Computed values

compound  symmetry  method  result
Y6In3O2  I4/mmm  r²SCAN  conventional cell volume 541.4 Å³; number of atoms in the cell 22; volume per atom 24.61 Å³
SnMgO2  P4mm  r2SCAN+D3(BJ)  conventional cell volume (Z = 1) 69.12 Å³